| Crystal | Symmetry | Functional | Remark | Result |
|---|---|---|---|---|
| B20 RuGe | P213, no. 198 | r2SCANh | - | volume of the conventional unit cell (8 atoms) 113.0 Å³ |
| Y3SiC | Pm-3m | rSCAN | - | volume of the unit cell (Z = 1) 109.8 Å³ |
| orthorhombic Co2Y2SiGe | Imma, no. 74 | r2SCAN+rVV10 | - | unit-cell volume 419.7 Å³; number of formula units Z 4 |
| hexagonal GaAgY2O5 | P-6m2, no. 187 | DFT (r2SCAN) | - | volume of the unit cell 127.9 Å³; number of atoms in the cell 9; volume per atom 14.21 Å³ |
| AgHg2Br6 | C2/c | r2SCAN+rVV10 | - | unit cell volume (36 atoms) 1086 Å³; volume per atom 30.16 Å³ |
| rhombohedral SnZn2GeO6 | R3, no. 146 | MACE-MPA-0+D3(BJ) (machine-learned potential) | - | cell volume (hexagonal axes) 318.4 Å³; number of formula units Z 3 |
| monoclinic ordered Al0.5Sc0.25Ga0.25N | Cm, no. 8 | DFT (r2SCAN) | - | unit cell volume (16 atoms) 149.8 Å³; volume per atom 9.364 Å³ |
| tetragonal GaIr2Fe2Mn3 | P-4m2, no. 115 | DFT (r2SCAN) | - | unit cell volume 107.3 Å³; number of formula units Z 1 |
| orthorhombic RhHoGe2 | Immm, no. 71 | DFT (r2SCAN) | - | conventional cell volume 594.2 Å³; number of formula units Z 8 |
| Y2AcPd | Pnma | DFT (r2SCAN) | - | volume of the conventional unit cell (16 atoms) 501.4 Å³; volume per atom 31.34 Å³ |
| tetragonal ordered Cd0.25Zn0.75O | P-4m2, no. 115 | MACE-MPA-0+D3(BJ) (machine-learned potential) | - | volume of the unit cell (8 atoms) 105.1 Å³ |
| orthorhombic ZnCuCa2 | Amm2, no. 38 | DFT (r2SCAN) | - | conventional cell volume (8 atoms) 199.8 Å³ |
| triclinic MoCa2SrO6 | P-1, no. 2 | DFT (r2SCAN) | - | unit cell volume 290.0 Å³; number of atoms in the cell 20 |
| trigonal AuPt2 | P-3m1, no. 164 | MS0 | - | conventional cell volume (3 atoms) 46.00 Å³ |
| hexagonal Ru2Ta | P6422, no. 181 | PET-MAD-S 1.6 (machine-learned potential) | - | cell volume (Z = 3) 138.2 Å³ |
| rhombohedral AlScGa2O6 | R3, no. 146 | MACE-MPA-0 (machine-learned potential) | - | conventional cell volume (hexagonal axes) 303.5 Å³; number of atoms in the cell 30 |
| rhombohedral Y3B2 | R-3m, no. 166 | r2SCAN+D3(BJ) | - | cell volume V (hexagonal axes, Z = 3) 343.9 Å³ |
| rhombohedral ZnBeS2 | R3m, no. 160 | DFT (r2SCAN) | - | unit cell volume (hexagonal axes) 203.9 Å³; number of atoms in the cell 12; volume per atom 16.99 Å³ |
| antiperovskite InLa3N | Pm-3m, no. 221 | DFT-PBE | - | conventional cell volume (Z = 1) 136.0 Å³ |
| HgSb2S2Cl2 | C2/m | DFT (r2SCAN) | - | unit cell volume (14 atoms) 398.2 Å³ |
| monoclinic HfCd3Mg3O8 | C2/m, no. 12 | DFT-PBEsol | - | unit cell volume (30 atoms) 367.7 Å³; volume per atom 12.26 Å³ |
| rhombohedral TiV4C5 | R-3m, no. 166 | r2SCAN+D3(BJ) | - | volume of the conventional unit cell (hexagonal axes) 270.3 Å³; number of atoms in the cell 30 |
| Sn2Si2CGe3 | Cmm2 | DFT-PBEsol | - | unit cell volume 338.1 Å³; number of formula units Z 2 |
| tetragonal IrRb4O4 | I4/m, no. 87 | MACE-MPA-0 (machine-learned potential) | not the ground state | unit cell volume 395.3 Å³; number of atoms in the cell 18 |